Calculated properties

Crystal & Symmetry & Functional & Result \\
\hline
Ba2RhBi6 & #164 & r2SCAN+rVV10 & unscreened Drude plasma energy 3.54 eV; minimum Drude plasma frequency over polarization directions 2.78 eV; lowest volume plasmon energy E_p 10.34 eV; plasmonic quality factor −ε_1/ε_2 at 633 nm 0.27; solar absorptivity of the opaque material 37 %; daylight transmission at 10 nm thickness 23 % \\
La2RhPd3Sn2 & #156 & r²SCAN & unscreened Drude plasma energy 4.63 eV; minimum Drude plasma frequency over polarization directions 2.83 eV; lowest volume plasmon energy E_p 11.69 eV; plasmonic quality factor −ε_1/ε_2 at 633 nm 0.10; solar absorptivity of the opaque material 44 %; daylight transmission at 10 nm thickness 41 % \\
CsBa2SnS4 & #63 & r2SCAN+rVV10 & unscreened Drude plasma energy 2.20 eV; minimum Drude plasma frequency over polarization directions 0.03 eV; lowest volume plasmon energy E_p 1.70 eV; onset of interband transitions 3.52 eV; width Δ(ħω) of the transparency band above the plasmon 1.82 eV; solar absorptivity of the opaque material 75 % \\
Hf2NiGeSi & #12 & r²SCAN & unscreened Drude plasma energy 2.95 eV; minimum Drude plasma frequency over polarization directions 2.77 eV; lowest volume plasmon energy E_p 18.97 eV; solar absorptivity of the opaque material 49 %; daylight transmission at 10 nm thickness 23 %; spectral width of the hyperbolic regime 0.00 eV \\
Mg2RhZn3 & #166 & r²SCAN & unscreened Drude plasma energy 5.05 eV; lowest volume plasmon energy E_p 13.24 eV; plasmonic quality factor −ε_1/ε_2 at 633 nm 0.21; solar absorptivity of the opaque material 39 %; daylight transmission at 10 nm thickness 25 %; spectral width of the hyperbolic regime 0.00 eV \\
LaYNiPd & #38 & r²SCAN & unscreened Drude plasma energy 4.12 eV; minimum Drude plasma frequency over polarization directions 3.25 eV; lowest volume plasmon energy E_p 11.35 eV; plasmonic quality factor −ε_1/ε_2 at 633 nm 0.04; solar absorptivity of the opaque material 44 %; daylight transmission at 10 nm thickness 28 % \\
InIr4Te8 & #216 & r2SCAN+rVV10 & unscreened Drude plasma energy 1.31 eV; lowest volume plasmon energy E_p 18.07 eV; solar absorptivity of the opaque material 59 %; daylight transmission at 10 nm thickness 35 %; mean imaginary part of the interband dielectric function from 800 to 2500 nm 13 \\
Sr6Ag5Zn & #65 & r²SCAN & unscreened Drude plasma energy 4.72 eV; minimum Drude plasma frequency over polarization directions 4.62 eV; lowest volume plasmon energy E_p 4.29 eV; width Δ(ħω) of the transparency band above the plasmon 0.00 eV; plasmonic quality factor −ε_1/ε_2 at 633 nm 0.18; solar absorptivity of the opaque material 38 % \\